Calculated properties

MgCoNiSn (F-43m), 119Sn Mössbauer spectrum
functional: DFT (r2SCAN)
isomer shift against CaSnO3 or SnO2 (Sn): 1.28 mm/s
quadrupole splitting (Sn): 0.00 mm/s

Ba2Ag3SnSb4 (P-4m2), 119Sn Mössbauer spectrum
functional: r2SCAN+rVV10
isomer shift against CaSnO3 or SnO2 (Sn): 2.64 mm/s
quadrupole splitting (Sn): 1.39 mm/s
field gradient Vzz (Sn): -16.8 ×10²¹ V/m²
field gradient's asymmetry (Sn): 0.00

Ni14CuSn (Amm2, #38), 119Sn Mössbauer spectrum
functional: DFT (r2SCAN)
isomer shift against CaSnO3 or SnO2 (Sn): 1.37 mm/s
quadrupole splitting (Sn): 0.37 mm/s
field gradient Vzz (Sn): -4.48 ×10²¹ V/m²
field gradient's asymmetry (Sn): 0.01

AgAu6Sn (P-6m2), 119Sn Mössbauer spectrum
functional: DFT (r2SCAN)
isomer shift against CaSnO3 or SnO2 (Sn): 2.08 mm/s
quadrupole splitting (Sn): -0.35 mm/s
field gradient Vzz (Sn): 4.23 ×10²¹ V/m²
field gradient's asymmetry (Sn): 0.00

Ba2RhSn (R3m, #160), 119Sn Mössbauer spectrum
functional: r2SCAN+rVV10
isomer shift against CaSnO3 or SnO2 (Sn): 1.92 mm/s

Cu2HgSnTe2Se2 (C2, #5), 119Sn Mössbauer spectrum
functional: r2SCAN+rVV10
isomer shift against CaSnO3 or SnO2 (Sn): 2.02 mm/s
quadrupole splitting (Sn): 0.20 mm/s
field gradient Vzz (Sn): -2.41 ×10²¹ V/m²
field gradient's asymmetry (Sn): 0.03

ZrPdSn (F-43m), 119Sn Mössbauer spectrum
functional: DFT (r2SCAN)
isomer shift against CaSnO3 or SnO2 (Sn): 1.55 mm/s
quadrupole splitting (Sn): 0.00 mm/s